Calculated properties

Task: estimate the r²SCAN+rVV10 result for La4 Se7 Y1 (space group Cm).
Answer: La 5d projected DOS at the Fermi level (states/eV per La atom) 0.28, La 4f projected DOS at the Fermi level (states/eV per La atom) 0.053, Y 4d projected DOS at the Fermi level (states/eV per Y atom) 0.27 and Se 4p projected DOS at the Fermi level (states/eV per Se atom) 0.018

Q: What does r²SCAN give for ScNbRh2Bi2 (space group Pmn21)?
A: The energy above the convex hull is 0.0 meV/atom, the crystal binding energy relative to isolated atoms is 4.96 eV/atom, the density is 9.94 g/cc and the ΔE_f with SOC is -0.589 eV/atom.

Task: estimate the r²SCAN+rVV10 result for Fr2LiEuI6 (space group Fm-3m).
Answer: Eu magnetic moment 6.46 μB and I magnetic moment -0.06 μB

Task: estimate the HSE06 result for Cr2 In1 (space group I4/mmm).
Answer: enthalpy of formation 0.96 eV/atom